DFT results

| formula | space group | case | method | result |
|---|---|---|---|---|
| monoclinic vanadyl arsenate (VO(AsO4)) | C2, #5 | - | r2SCAN+U, harmonic | high-to-low edge ratio of the lowest vibrational band gap in r2SCAN with a Hubbard U correction (1 if no gap exists) 1.26; r2SCAN+U ZPE 80.4 meV per atom; r2SCAN+U vibrational entropy S<sub>vib</sub> at 298 K 125.3 J/(mol K) |
| hexagonal ErCuO<sub>2</sub> | P6<sub>3</sub>/mmc, #194 | - | r2SCAN+U, harmonic | high-to-low edge ratio of the lowest vibrational band gap in r2SCAN with a Hubbard U correction (1 if no gap exists) 1.12; r2SCAN+U ZPE 55.1 meV per atom; r2SCAN+U vibrational entropy S<sub>vib</sub> at 298 K 103.2 J/(mol K) |
| trigonal KCoMn<sub>2</sub>O<sub>6</sub> | P-31m, #162 | element: K | harmonic phonons (r2SCAN+U, with PBEsol+U's Born charges) | high-to-low edge ratio of the lowest vibrational band gap in r2SCAN with a Hubbard U correction (1 if no gap exists) 1.06; r2SCAN+U ZPE 77.5 meV per atom; r2SCAN+U vibrational entropy S<sub>vib</sub> at 298 K 158 J/(mol K); phonon heat capacity at 298 K in the harmonic approximation (r2SCAN+U) 176 J/(mol K); phonon band centre of K (r2SCAN with a Hubbard U correction) 113 cm⁻¹; K mean force constant ⟨F⟩ from r2SCAN+U 35 N/m |
| tetragonal AgUF<sub>6</sub> | P4<sub>2</sub>/m, #84 | element: F | harmonic phonons (r2SCAN+U, with PBEsol+U's Born charges) | high-to-low edge ratio of the lowest vibrational band gap in r2SCAN with a Hubbard U correction (1 if no gap exists) 1.06; r2SCAN+U ZPE 42.0 meV per atom; r2SCAN+U vibrational entropy S<sub>vib</sub> at 298 K 248.0 J/(mol K); phonon heat capacity at 298 K in the harmonic approximation (r2SCAN+U) 176.0 J/(mol K); r2SCAN+U mean vibrational frequency of the fluorine sublattice 264.9 cm⁻¹; F mean force constant ⟨F⟩ from r2SCAN+U 102 N/m |
| orthorhombic Cu<sub>2</sub>BeO<sub>3</sub> | Pmmn, #59 | - | harmonic phonons (r2SCAN+U+rVV10, with PBEsol+U's Born charges) | high-to-low edge ratio of the lowest vibrational band gap in r2SCAN with a Hubbard U correction (1 if no gap exists) 1.03; r2SCAN+U ZPE 73.8 meV per atom; r2SCAN+U vibrational entropy S<sub>vib</sub> at 298 K 108.0 J/(mol K); phonon heat capacity at 298 K in the harmonic approximation (r2SCAN+U) 108.6 J/(mol K) |
| tetragonal ZnNiGeO<sub>4</sub> | P4<sub>1</sub>22, #91 | - | harmonic phonons (r2SCAN+U, with PBEsol+U's Born charges) | high-to-low edge ratio of the lowest vibrational band gap in r2SCAN with a Hubbard U correction (1 if no gap exists) 1; r2SCAN+U ZPE 71.6 meV per atom; r2SCAN+U vibrational entropy S<sub>vib</sub> at 298 K 116.9 J/(mol K); phonon heat capacity at 298 K in the harmonic approximation (r2SCAN+U) 129.5 J/(mol K) |
| Cd3MnO4 | Pm-3m | element: O | r2SCAN+U, harmonic | high-to-low edge ratio of the lowest vibrational band gap in r2SCAN with a Hubbard U correction (1 if no gap exists) 1; r2SCAN+U ZPE 42.6 meV per atom; r2SCAN+U vibrational entropy S<sub>vib</sub> at 298 K 225.6 J/(mol K); r2SCAN+U mean vibrational frequency of the oxygen sublattice 320 cm⁻¹; O mean force constant ⟨F⟩ from r2SCAN+U 108 N/m |
| olivine-type LiScGeO<sub>4</sub> | - | element: Li | r2SCAN+U, harmonic | high-to-low edge ratio of the lowest vibrational band gap in r2SCAN with a Hubbard U correction (1 if no gap exists) 1.09; r2SCAN+U ZPE 71.4 meV per atom; r2SCAN+U vibrational entropy S<sub>vib</sub> at 298 K 124.6 J/(mol K); phonon band centre of Li (r2SCAN with a Hubbard U correction) 294 cm⁻¹; Li mean force constant ⟨F⟩ from r2SCAN+U 41 N/m; r2SCAN+U rms vibrational amplitude of Li per Cartesian direction at 0 K 0.103 angstrom |
| tetragonal K<sub>2</sub>NaVOF<sub>5</sub> | I4mm, #107 | - | harmonic phonons (r2SCAN+U, with PBEsol+U's Born charges) | high-to-low edge ratio of the lowest vibrational band gap in r2SCAN with a Hubbard U correction (1 if no gap exists) 1.08; r2SCAN+U ZPE 47.6 meV per atom; r2SCAN+U vibrational entropy S<sub>vib</sub> at 298 K 281 J/(mol K); phonon heat capacity at 298 K in the harmonic approximation (r2SCAN+U) 214 J/(mol K) |
| monoclinic titanium borate (TiBO3) | C2/c, #15 | - | harmonic phonons (r2SCAN+U, with PBEsol+U's Born charges) | high-to-low edge ratio of the lowest vibrational band gap in r2SCAN with a Hubbard U correction (1 if no gap exists) 1.11; r2SCAN+U ZPE 100.8 meV per atom; r2SCAN+U vibrational entropy S<sub>vib</sub> at 298 K 64.0 J/(mol K); phonon heat capacity at 298 K in the harmonic approximation (r2SCAN+U) 77.0 J/(mol K) |
| α-Cu3V2O8 | P-1 | element: O | harmonic phonons (r2SCAN+U, with PBEsol+U's Born charges) | high-to-low edge ratio of the lowest vibrational band gap in r2SCAN with a Hubbard U correction (1 if no gap exists) 1.04; r2SCAN+U ZPE 70.6 meV per atom; r2SCAN+U vibrational entropy S<sub>vib</sub> at 298 K 263 J/(mol K); phonon heat capacity at 298 K in the harmonic approximation (r2SCAN+U) 240 J/(mol K); phonon band centre of O (r2SCAN with a Hubbard U correction) 444 cm⁻¹; O mean force constant ⟨F⟩ from r2SCAN+U 244 N/m |
| rhombohedral Ni<sub>2</sub>FePdO<sub>6</sub> | R3, #146 | - | r2SCAN+U, harmonic | high-to-low edge ratio of the lowest vibrational band gap in r2SCAN with a Hubbard U correction (1 if no gap exists) 1; r2SCAN+U ZPE 67.2 meV per atom; r2SCAN+U vibrational entropy S<sub>vib</sub> at 298 K 171 J/(mol K) |
| Cs3CoBr5 | I4/mcm | - | harmonic phonons (r2SCAN+U, with PBEsol+U's Born charges) | high-to-low edge ratio of the lowest vibrational band gap in r2SCAN with a Hubbard U correction (1 if no gap exists) 1.8; r2SCAN+U ZPE 14.9 meV per atom; r2SCAN+U vibrational entropy S<sub>vib</sub> at 298 K 492.3 J/(mol K); phonon heat capacity at 298 K in the harmonic approximation (r2SCAN+U) 220.5 J/(mol K) |
| monoclinic GaCrO<sub>3</sub> | C2/c, #15 | element: Ga | harmonic phonons (r2SCAN+U, with PBEsol+U's Born charges) | high-to-low edge ratio of the lowest vibrational band gap in r2SCAN with a Hubbard U correction (1 if no gap exists) 1; r2SCAN+U ZPE 77.0 meV per atom; r2SCAN+U vibrational entropy S<sub>vib</sub> at 298 K 77.0 J/(mol K); phonon heat capacity at 298 K in the harmonic approximation (r2SCAN+U) 88.5 J/(mol K); phonon band centre of Ga (r2SCAN with a Hubbard U correction) 253 cm⁻¹; Ga mean force constant ⟨F⟩ from r2SCAN+U 361 N/m |
| rhombohedral La<sub>2</sub>CoGaO<sub>6</sub> | R-3, #148 | - | r2SCAN+U, harmonic | high-to-low edge ratio of the lowest vibrational band gap in r2SCAN with a Hubbard U correction (1 if no gap exists) 1.06; r2SCAN+U ZPE 61.4 meV per atom; r2SCAN+U vibrational entropy S<sub>vib</sub> at 298 K 207 J/(mol K) |
| tetragonal CuNi<sub>3</sub>O<sub>4</sub> | I4/mcm, #140 | - | harmonic phonons (r2SCAN+U, with PBEsol+U's Born charges) | high-to-low edge ratio of the lowest vibrational band gap in r2SCAN with a Hubbard U correction (1 if no gap exists) 1; r2SCAN+U ZPE 58.8 meV per atom; r2SCAN+U vibrational entropy S<sub>vib</sub> at 298 K 155.2 J/(mol K); phonon heat capacity at 298 K in the harmonic approximation (r2SCAN+U) 162.4 J/(mol K); harmonic volumetric heat capacity at 298 K (r2SCAN+U) 3.64 MJ/(m³·K) |